Simulation summary

| compound | symmetry | case | theory | result | experiment |
|---|---|---|---|---|---|
| ZrHf3C2 | Pm, No. 6 | +2% [010] uniaxial strain, lateral dimensions fixed | DFT-PBEsol | N(E) within ~0.2 eV of E_F 0.555 states/eV per atom; strain energy E_s 5.543 meV per atom; uniaxial stress (tension positive) 5.660 GPa | - |
| MgAl2Si2 | P-3m1 | - | DFT-r2SCAN | N(E) within ~0.2 eV of E_F 0.112 states/eV per atom | - |
| Pd2SrO6 | P-31m, No. 162 | - | DFT (LDA) | N(E) within ~0.2 eV of E_F 1.096 states/eV per atom | - |
| NiAs-type SnAu | - | under uniaxial strain of -0.75% in the [0001] direction | TASK | N(E) within ~0.2 eV of E_F 0.289 states/eV per atom; ⟨v_F⟩ 13.11 10⁵ m/s | - |
| Zr4CN | I41md, No. 109 | (110) face, slab thickness = 10.8 Å | DFT-r2SCAN | N(E) within ~0.2 eV of E_F 0.608 states/eV per atom | - |
| ZrS | P4/nmm, No. 129 | - | DFT-r2SCAN | N(E) within ~0.2 eV of E_F 0.622 states/eV per atom; ⟨v_F⟩ 5.086 10⁵ m/s | - |
| GaCo2Sc3 | P4/mmm, No. 123 | -3.6% [001] uniaxial strain, lateral dimensions fixed | DFT-PBEsol | N(E) within ~0.2 eV of E_F 0.508 states/eV per atom; spin polarization around the Fermi energy 18.35 %; largest single-site spin moment (m_max) 0.489 μ_B; uniaxial stress (tension positive) -5.848 GPa | - |
| MoCoRh5Ga | Pmmm | - | DFT-HSE06 | N(E) within ~0.2 eV of E_F 0.376 states/eV per atom | - |
| ScAs | Pm-3m, No. 221 | lattice fixed to that of ScSb | DFT-HSE06 | N(E) within ~0.2 eV of E_F 0.362 states/eV per atom | - |
| NbW4Ta3 | Pmm2, No. 25 | - | DFT-PBEsol | N(E) within ~0.2 eV of E_F 0.908 states/eV per atom; shear modulus (VRH average) 75.04 GPa; VRH Young's modulus 204.9 GPa; Voigt-Reuss-Hill Poisson ratio ν_VRH 0.365; polycrystalline P-wave velocity 4.577 km/s; transverse sound velocity v_t of the polycrystalline aggregate 2.110 km/s | - |
| TiIrGe | P-6m2 | - | DFT-r2SCAN | N(E) within ~0.2 eV of E_F 0.656 states/eV per atom; ⟨v_F⟩ 4.304 10⁵ m/s; intraband plasma frequency ω_p (isotropic average) 5.144 eV; ħω_p,ab 4.486 eV; unscreened plasma frequency along c 6.256 eV; bulk resistivity × MFP, directional mean 9.707 10⁻¹⁶ Ω m² | - |
| LiO8 | P-1, No. 2 | - | rVV10 | N(E) within ~0.2 eV of E_F 0.327 states/eV per atom; shear modulus (VRH average) 12.13 GPa; VRH Young's modulus 32.78 GPa; Voigt-Reuss-Hill Poisson ratio ν_VRH 0.351 | - |
| PbCoFeCr | F-43m, No. 216 | - | DFT-HSE06 | N(E) within ~0.2 eV of E_F 1.159 states/eV per atom; spin polarization around the Fermi energy -72.27 %; largest single-site spin moment (m_max) 4.040 μ_B | - |
| In4Pt3IrSr2 | P-4m2, No. 115 | - | DFT-HSE06 | N(E) within ~0.2 eV of E_F 0.327 states/eV per atom; shear modulus (VRH average) 21.64 GPa; VRH Young's modulus 60.13 GPa; elastic modulus C11 117.7 GPa; elastic modulus C12 62.22 GPa; elastic modulus C13 84.78 GPa | - |
| SnZnV4C2 | P-6m2, No. 187 | - | DFT-PBEsol | N(E) within ~0.2 eV of E_F 0.651 states/eV per atom; shear modulus (VRH average) 105.7 GPa; VRH Young's modulus 262.6 GPa; elastic modulus C11 321.0 GPa; elastic modulus C12 99.75 GPa; elastic modulus C13 101.9 GPa | - |
| Rh2TiGe2 | I4/mmm, No. 139 | +1% (001) biaxial strain | TM | N(E) within ~0.2 eV of E_F 0.592 states/eV per atom | - |
| TaZr2Ge2 | P4/mbm, No. 127 | (101) face, slab thickness = 9.9 Å | N12 | N(E) within ~0.2 eV of E_F 0.682 states/eV per atom | - |
| SnAu2Ni5 | I4/mmm, No. 139 | - | vdW-DF-cx | N(E) within ~0.2 eV of E_F 0.962 states/eV per atom | - |
| Al4Co2Mn | R-3m, No. 166 | - | DFT-PBEsol | N(E) within ~0.2 eV of E_F 0.429 states/eV per atom; spin polarization around the Fermi energy -16.82 %; largest single-site spin moment (m_max) 2.658 μ_B; E_MAE (easy axis > 0) 0.001 meV per atom; magnetocrystalline anisotropy energy density (positive for an easy axis) 0.017 MJ/m³; orbital magnetic moment of the most magnetic element 0.023 μ_B | - |
| TaZr3C2N2 | R-3m, No. 166 | -3% (0001) biaxial strain | DFT-PBEsol | N(E) within ~0.2 eV of E_F 0.291 states/eV per atom; strain energy E_s 36.89 meV per atom; mean in-plane stress σ_∥ (positive = tensile) -17.21 GPa | - |
| Pt2CoFe3 | P4/mmm, No. 123 | - | DFT-PBEsol | N(E) within ~0.2 eV of E_F 0.875 states/eV per atom; spin polarization around the Fermi energy -57.65 %; shear modulus (VRH average) 95.30 GPa; VRH Young's modulus 250.3 GPa; elastic modulus C11 371.9 GPa; elastic modulus C12 97.03 GPa | - |
| MgRuAs | P-62m | (10-10) surface, 17.3 Å film | r2SCAN+SOC | N(E) within ~0.2 eV of E_F 0.523 states/eV per atom | - |
| PdCoP | P4/nmm, No. 129 | - | DFT-PBEsol | N(E) within ~0.2 eV of E_F 0.250 states/eV per atom; intraband plasma frequency ω_p (isotropic average) 2.520 eV; ħω_p,ab 2.509 eV; unscreened plasma frequency along c 2.542 eV; bulk resistivity × MFP, directional mean 32.48 10⁻¹⁶ Ω m²; ρλ perpendicular to the c-axis 31.56 10⁻¹⁶ Ω m² | - |
| ZrTiCo2Cu2In2 | P-4m2 | +1.6% biaxial strain in the (110) plane, other dimensions held | DFT-HSE06 | N(E) within ~0.2 eV of E_F 0.707 states/eV per atom; strain energy E_s 7.187 meV per atom; mean in-plane stress σ_∥ (positive = tensile) 4.596 GPa | - |
| Al4AuPdY2 | Amm2, No. 38 | (010) face, slab thickness = 4.3 Å | r2SCAN+rVV10 | N(E) within ~0.2 eV of E_F 0.644 states/eV per atom | - |
| MnTe2 | Cmce, No. 64 | +0.8% (001) biaxial strain | DFT (LDA) | N(E) within ~0.2 eV of E_F 0.717 states/eV per atom; spin polarization around the Fermi energy -47.56 %; largest single-site spin moment (m_max) 2.326 μ_B; strain energy E_s 0.802 meV per atom; mean in-plane stress σ_∥ (positive = tensile) 0.670 GPa | unstrained MnTe2 (pyrite, Pa-3): ordered moment = 5 μB (for Mn) |
| PtRh3 | Cmmm, No. 65 | - | HISS | N(E) within ~0.2 eV of E_F 0.959 states/eV per atom; ⟨v_F⟩ 5.375 10⁵ m/s | - |
| AlNb4SiN2 | P-6m2, No. 187 | - | rev-vdW-DF2 | N(E) within ~0.2 eV of E_F 0.399 states/eV per atom | - |
| IrMo2Si3 | P4/mmm, No. 123 | +3% equibiaxial strain in (110), other strain components zero | vdW-DF-cx | N(E) within ~0.2 eV of E_F 0.705 states/eV per atom; strain energy E_s 36.63 meV per atom; mean in-plane stress σ_∥ (positive = tensile) 13.12 GPa | - |
| Al3CuCo2 | Cmmm, No. 65 | - | DFT-r2SCAN | N(E) within ~0.2 eV of E_F 0.557 states/eV per atom | - |
| Al2AgBaSi | Imm2, No. 44 | - | DFT (LDA) | N(E) within ~0.2 eV of E_F 0.264 states/eV per atom | - |
| PdRu | P4/nmm, No. 129 | - | PBEsol+SOC | N(E) within ~0.2 eV of E_F 1.053 states/eV per atom; ⟨v_F⟩ 4.425 10⁵ m/s | - |